Calculated properties

Ti<sub>2</sub>CoNiIr<sub>2</sub>Al<sub>2</sub> in #115 by r²SCAN -> shortest Ti–Co distance 2.59 Å, shortest Ti–Ir distance 2.59 Å, shortest Co–Al distance 2.60 Å, shortest Ir–Al distance 2.60 Å, shortest Ni–Al distance 2.60 Å